{"formula": "Mg6Cu2In", "sg": "Immm, orthorhombic", "xc": "r2SCAN", "d_NN(Cu–Cu) [Å]": 2.41, "shortest Mg–Cu distance [Å]": 2.63, "shortest Cu–In distance [Å]": 2.81, "shortest Mg–In distance [Å]": 2.95}
{"formula": "FrSm(SeO4)2", "sg": "P-3, trigonal", "xc": "r2SCAN", "shortest Se–O distance [Å]": 1.62, "shortest Sm–O distance [Å]": 2.31, "shortest Fr–O distance [Å]": 3.35}
{"formula": "La4YTe5", "sg": "I4/mmm, tetragonal", "xc": "r2SCAN+rVV10", "shortest Y–Te distance [Å]": 3.05, "shortest La–Te distance [Å]": 3.21}
{"formula": "MnFe3", "sg": "P63/mmc, hexagonal", "xc": "r2SCAN", "d_NN(Fe–Fe) [Å]": 2.46, "shortest Mn–Fe distance [Å]": 2.59}
{"formula": "CoAs2O4", "sg": "P42/m", "xc": "r2SCAN+U", "shortest As–O distance [Å]": 1.73, "shortest Co–O distance [Å]": 2.04}
{"formula": "C17H14Cu2I2NP", "sg": "P-1", "xc": "r2SCAN+rVV10", "shortest Cu–I distance [Å]": 2.56}
{"formula": "ScPtCu2", "sg": "I4/mmm", "xc": "r2SCAN", "d_NN(Cu–Cu) [Å]": 2.69, "shortest Sc–Pt distance [Å]": 2.69}
{"formula": "Zr5Sb3", "sg": "P63/mcm, hexagonal", "xc": "r2SCAN", "shortest Zr–Sb distance [Å]": 2.89, "d_NN(Zr–Zr) [Å]": 2.89}
{"formula": "TbCuB5O10", "sg": "Ibam, orthorhombic", "xc": "r2SCAN+U", "shortest B–O distance [Å]": 1.34, "shortest Cu–O distance [Å]": 1.97, "shortest Tb–O distance [Å]": 2.27}
{"formula": "BaZn9Al4", "sg": "I4/mcm", "xc": "r2SCAN", "d_NN(Zn–Zn) [Å]": 2.59, "shortest Zn–Al distance [Å]": 2.61, "shortest Ba–Zn distance [Å]": 3.57}
{"formula": "Y2Co3Al", "sg": "R-3m, rhombohedral", "xc": "r2SCAN", "d_NN(Co–Co) [Å]": 2.58, "shortest Co–Al distance [Å]": 2.64, "shortest Y–Co distance [Å]": 3.01}
{"formula": "Sr2AuGa3Sn4", "sg": "P-4m2", "xc": "r2SCAN", "shortest Ga–Sn distance [Å]": 2.66, "shortest Au–Sn distance [Å]": 2.80, "shortest Sr–Au distance [Å]": 3.49}
{"formula": "La2RuSn2", "sg": "C2/m", "xc": "r2SCAN", "shortest Ru–Sn distance [Å]": 2.65, "shortest La–Ru distance [Å]": 3.18, "shortest La–Sn distance [Å]": 3.22}
{"formula": "Pd2AgSb", "sg": "Fm-3m, cubic", "xc": "r2SCAN", "shortest Pd–Ag distance [Å]": 2.81, "shortest Pd–Sb distance [Å]": 2.81}
{"formula": "Sc2MnIr3Si4", "sg": "P-4m2", "xc": "r2SCAN", "shortest Ir–Si distance [Å]": 2.35, "shortest Mn–Si distance [Å]": 2.43, "shortest Sc–Si distance [Å]": 2.94}
{"formula": "Cs2NaLiTe2", "sg": "Ibam, orthorhombic", "xc": "r2SCAN+rVV10", "shortest Li–Te distance [Å]": 2.93, "shortest Na–Te distance [Å]": 3.10, "shortest Cs–Te distance [Å]": 3.79}